Simulation summary

Compound & Symmetry & Theory & Remark & Result \\
\hline
orthorhombic Ca4AgTiN2 & Amm2 & MACE-MPA-0 (machine-learned potential) & - & unit-cell volume (Z = 2) 349.1 Å³; volume per atom 21.82 Å³ \\
hexagonal NbVB4 & P6/mmm & r2SCAN & - & unit-cell volume 51.00 Å³; number of atoms in the cell 6; volume per atom 8.500 Å³ \\
Rh5RuAl6 & Cmmm & PET-OMat-S (machine-learned potential) & - & unit-cell volume (Z = 2) 323.3 Å³ \\
trigonal Sc2Pd3Ga & P-3m1 & r2SCAN & - & unit-cell volume 199.0 Å³; number of formula units Z 2 \\
beta-Nb2N & P-31m & r2SCAN & - & unit-cell volume 121.2 Å³; number of formula units Z 3 \\
CaMgPd & Pnma & r2SCAN & - & unit-cell volume 268.3 Å³; number of formula units Z 4 \\
orthorhombic Pt6Ag2Zn & Fmmm & HISS & - & unit-cell volume (36 atoms) 551.7 Å³ \\
orthorhombic InAl3N3P & Amm2 & LDA & - & unit-cell volume (16 atoms) 214.3 Å³ \\
tetragonal LaCu2Si2 & I4/mmm & PET-OMat-S (machine-learned potential) & - & unit-cell volume 171.3 Å³; number of formula units Z 2 \\
orthorhombic Cd3ZnSe2Te2 & Amm2 & LDA & - & unit-cell volume 462.3 Å³; number of atoms in the cell 16; volume per atom 28.89 Å³ \\
1T-tantalum disulfide & P-3m1 & r2SCAN+D3(BJ) & - & unit-cell volume 57.95 Å³; number of atoms in the cell 3; volume per atom 19.32 Å³ \\
MnIr4CuCd2 & P4/mmm & GAM & doubtful & unit-cell volume 126.3 Å³; number of formula units Z 1 \\
cubic LuRhZn2 & Fm-3m & r2SCAN+rVV10 & - & unit-cell volume 254.1 Å³; number of atoms in the cell 16 \\
GdCoRuGe2 & I-4m2 & r2SCAN & - & unit-cell volume 168.4 Å³; number of atoms in the cell 10 \\
orthorhombic ZrMoO4 & Cmmm & r2SCAN & - & unit-cell volume (Z = 2) 146.0 Å³ \\
trigonal Hf20RhAg3Sn12 & P-31m & r2SCAN & - & unit-cell volume 752.4 Å³; number of atoms in the cell 36; volume per atom 20.90 Å³ \\
tetragonal CdTiAl2 & P4/mmm & PBEsol & - & unit-cell volume (Z = 1) 66.10 Å³; volume per atom 16.53 Å³ \\
orthorhombic Ba2TiSnO6 & Pmm2 & CHGNet 0.3.0+D3(BJ) (machine-learned potential) & - & unit-cell volume (Z = 1) 137.8 Å³ \\
rhombohedral In5PAsSb3 & R3m & PET-OMat-S (machine-learned potential) & - & unit-cell volume (hexagonal axes) 992.6 Å³; number of formula units Z 3 \\
tetragonal KLaHf2O6 & I-42m & SevenNet-0 (machine-learned potential) & - & unit-cell volume (Z = 2) 276.2 Å³; volume per atom 13.81 Å³ \\
monoclinic HfSi3O8 & P2 & PET-OMat-S (machine-learned potential) & - & unit-cell volume 107.1 Å³; number of atoms in the cell 12 \\
tetragonal Pt8Ni & I4/mmm & EAM (force field) & - & unit-cell volume (Z = 2) 261.6 Å³; volume per atom 14.53 Å³ \\
orthorhombic BaGd2Se6 & Immm & r2SCAN & - & unit-cell volume 513.2 Å³; number of atoms in the cell 18 \\
orthorhombic Y11Pd4Al9 & Cmmm & r2SCAN & - & unit-cell volume 1085 Å³; number of formula units Z 2; volume per atom 22.60 Å³ \\